Crystal; Space group; Method; Result
delafossite CuAlO2; R-3m; PBEsol; "unit cell volume (hexagonal axes) 119.1 Å³; number of atoms in the cell 12; volume per atom 9.927 Å³"
BaCuFTe; P4/nmm, no. 129; r²SCAN; unit cell volume (Z = 2) 184.1 Å³